First-principles data

Calculations on Ni on Ta's site in Sr2InTaO6 (P21/c) (in the growth that favours it most) with r²SCAN with HSE06 band edges yield a formation energy with the Fermi level at midgap of 0.34 eV. Calculations on S at the P position (S_P) in triclinic BaP8 (P-1, triclinic) (2i site, fractional coordinates 0.1, 0.38, 0.67, growth regime where this defect forms most readily) with r²SCAN with HSE06 band edges yield a formation energy with the Fermi level at midgap of 1.46 eV. With r²SCAN+rVV10 with HSE06 band edges, we obtain for the Cd self-interstitial (Cd_i) in cubic HgCd7Te8 (F-43m, cubic) (at the chemical potential limit most favorable to the defect) (remark: further charges may be stable) a formation energy with the Fermi level at midgap of 1.18 eV. Calculations on the O self-interstitial (O_i) in orthorhombic Sr2ZnPdO5 (Cmc21, orthorhombic) (in equilibrium with the competing phases the host would decompose into) with r²SCAN with HSE06 band edges (remark: further charges may be stable) yield a formation energy with the Fermi level at midgap of 1.18 eV. With r²SCAN with HSE06 band edges, we obtain for N at the Te position (N_Te) in tetragonal La2Cu2O2TeS (P4mm, tetragonal) (at the chemical potential limit most favorable to the defect) a formation energy with the Fermi level at midgap of 2.87 eV. With r²SCAN with HSE06 band edges, we obtain for a Sb antisite on the Zn site (Sb_Zn) in ordoñezite (ZnSb2O6) (at the chemical potential limit most favorable to the defect) (remark: further charges may be stable) a formation energy with the Fermi level at midgap of -2.14 eV. With r²SCAN+rVV10 with HSE06 band edges, we obtain for O at the Bi position (O_Bi) in monoclinic Ca6Bi2AsP (P21/c, monoclinic) (at the chemical potential limit most favorable to the defect) a formation energy with the Fermi level at midgap of 2.07 eV. With r²SCAN with HSE06 band edges, we obtain for the O self-interstitial (O_i) in trigonal BaTa2O6 (P-31m, trigonal) (at the chemical potential limit most favorable to the defect) (remark: further charges may be stable) a formation energy with the Fermi level at midgap of 1.26 eV. Calculations on La at the Pb position (La_Pb) in rock salt PbTe (Fm-3m, cubic) (at the chemical potential limit most favorable to the defect) with r²SCAN+rVV10 with HSE06 band edges yield a formation energy with the Fermi level at midgap of -0.16 eV. With r²SCAN with HSE06 band edges, we obtain for the H interstitial (H_i) in monoclinic BaBiBS4 (C2/m, monoclinic) (at the chemical potential limit most favorable to the defect) a formation energy with the Fermi level at midgap of 0.80 eV. Calculations on H vacancy in K2(OH)Br (P21/m) (in the growth that favours it most) with r²SCAN with HSE06 band edges (remark: further charges may be stable) yield a formation energy with the Fermi level at midgap of 0.75 eV. With r²SCAN+rVV10 with HSE06 band edges, we obtain for Cl at the S position (Cl_S) in tetragonal RbNaS (P4/nmm, tetragonal) (at the chemical potential limit most favorable to the defect) (remark: further charges may be stable) a formation energy with the Fermi level at midgap of -0.31 eV.